DFT results

Formula	Symmetry	System	Functional	Result
BaCaMgSbP	Cmc21	C substituting for P	r²SCAN+rVV10 with HSE06 band edges	zero phonon line (electron capture at charge 0) 0.70 eV; relaxation energy (electron capture at charge 0) 0.32 eV; mean phonon energy (electron capture at charge 0) 23 meV; lower bound on the Huang Rhys factor (electron capture at charge 0) 13.6; classical barrier to nonradiative capture (electron capture at charge 0) 0.12 eV; emission peak if radiative (electron capture at charge 0) 0.38 eV
Ba3NF3	P21/m	N self-interstitial	r²SCAN with HSE06 band edges	zero phonon line (hole capture at charge 0) 1.20 eV; relaxation energy (hole capture at charge 0) 0.90 eV; mean phonon energy (hole capture at charge 0) 64 meV; lower bound on the Huang Rhys factor (hole capture at charge 0) 14.0; classical barrier to nonradiative capture (hole capture at charge 0) 0.02 eV
BaSrO2	R-3m	antisite Ba on the Sr sublattice	r²SCAN with HSE06 band edges	zero phonon line (electron capture at charge +1) 3.33 eV; relaxation energy (electron capture at charge +1) 0.39 eV; emission peak if radiative (electron capture at charge +1) 2.93 eV; emission width at 300 K (electron capture at charge +1) 0.34 eV
Ga2Si2O7	P21/c	Al substituting for Si	r²SCAN with HSE06 band edges	zero phonon line (electron capture at charge 0) 4.21 eV; relaxation energy (electron capture at charge 0) 1.41 eV; mean phonon energy (electron capture at charge 0) 64 meV; lower bound on the Huang Rhys factor (electron capture at charge 0) 21.9; classical barrier to nonradiative capture (electron capture at charge 0) 1.40 eV; emission peak if radiative (electron capture at charge 0) 2.81 eV
MgCdSe2	P3m1	Se monovacancy, site 1a at 0 0 0.63	r²SCAN+rVV10 with HSE06 band edges	zero phonon line (hole capture at charge +1) 1.52 eV; mean phonon energy (hole capture at charge +1) 10 meV; classical barrier to nonradiative capture (hole capture at charge +1) 0.02 eV